Q: What does DFT (r2SCAN) give for the Ti-V-Pd compound TiV₅Pd₂ (#115)?
A: The unscreened Drude ħω_p is 2.45 eV, the lowest principal unscreened plasma frequency is 2.15 eV, the ħω of the lowest plasmon is 10.51 eV, the plasmonic FOM (−Re ε/Im ε) at 633 nm is 0.31, the solar absorptivity of the opaque material is 34 % and the VLT (10 nm film) is 15 %.